{"compound": "C6H12N2O6P2Zn2", "space_group": "P2_1/c, no. 14", "system": "(0 1 1) surface plane, terminated by half a plane of C over ONH3, from the bulk band edges", "method": "r2SCAN+rVV10", "E_vac − E_VBM [eV]": 5.7}
{"compound": "KB3H8", "space_group": "P21/m", "method": "r²SCAN", "Fröhlich polaron coupling constant for holes": 7.42, "mean energy of the longitudinal polar phonons [meV]": 25}
{"compound": "Ti3NiO", "space_group": "Cmcm, no. 63", "method": "r²SCAN", "elastic constant C11 [GPa]": 327, "elastic constant C12 [GPa]": 135, "elastic constant C13 [GPa]": 113, "elastic constant C22 [GPa]": 292, "elastic constant C23 [GPa]": 119, "elastic constant C33 [GPa]": 345}
{"compound": "Bi6SeO12", "space_group": "R-3, no. 148", "method": "r²SCAN", "magnetic moment per atom [μB per atom]": 0.0}
{"compound": "SnVS3", "space_group": "Pnma, no. 62", "system": "evaluated at temperature T = 300 K", "method": "r2SCAN+rVV10", "remark": "metallic, and in good metals electrons carry most of the heat; the lattice part leaves out scattering by electrons, so may be too high", "lattice contribution to the thermal conductivity parallel to a [W/(m K)]": 0.73, "lattice contribution to the b-axis thermal conductivity [W/(m K)]": 2.1, "c-axis phonon thermal conductivity k_ph [W/(m K)]": 0.59}
{"compound": "KSrCrCl6", "space_group": "P-31c, no. 163", "method": "r2SCAN+U+rVV10", "CBM effective mass [m0]": 34.00}
{"compound": "AgCrP2Se6", "space_group": "C2, no. 5", "method": "r2SCAN+rVV10", "in-plane electron effective mass [m0]": 2.4, "m_e* (DOS) [m0]": 2.6, "conduction band effective density of states N_c at 300 K [cm⁻³]": 1e+20, "energy difference from the first conduction band to the next with the same spin [eV]": 0.29, "exchange splitting between the conduction band minima of the two spin channels [eV]": 0.69, "hole effective mass m_p* [m0]": 0.87}
{"compound": "NbCoSn", "space_group": "F-43m", "observed": "density = 8.51 g/cm³ (half-Heusler, polycrystal, 99.86% dense, spark plasma sintered, Archimedes)", "method": "r²SCAN", "E above hull [meV atom⁻¹]": 0.0, "atomisation energy per atom [eV per atom]": 5.11, "crystal density [g/cc]": 8.62, "formation enthalpy with spin-orbit coupling [eV per atom]": -0.300}
{"compound": "Pd8SiBi2", "space_group": "C2/m, no. 12", "method": "r²SCAN", "main component V_zz of the EFG tensor at Si [×10²¹ V/m²]": 4.10, "EFG asymmetry parameter η at the Si site": 0.14, "main component V_zz of the EFG tensor at Bi [×10²¹ V/m²]": -22.1, "EFG asymmetry parameter η at the Bi site": 0.40, "abs(C_Q) for Bi [MHz]": 226, "highest nuclear quadrupole resonance frequency of bismuth [MHz]": 37.1}
{"compound": "Y5NbRu6", "space_group": "Immm", "method": "r²SCAN", "remark": "metallic, and in good metals electrons carry most of the heat", "K/G": 2.28, "longitudinal speed of sound [km/s]": 5.02, "S-wave velocity V_S [km/s]": 2.64, "mean sound velocity v_m [km/s]": 2.95, "characteristic Debye temperature Θ [K]": 330, "glass limit of κ_lat [W/(m K)]": 0.81}
{"compound": "RbKGeI4", "space_group": "I4mm, no. 107", "method": "r2SCAN+rVV10", "d_NN(Ge–I) [Å]": 2.89, "d_NN(K–I) [Å]": 3.49, "d_NN(Rb–I) [Å]": 3.55}
{"compound": "MnCo2GaN", "space_group": "P4/mmm, no. 123", "method": "r²SCAN", "crystal density [g/cc]": 7.82}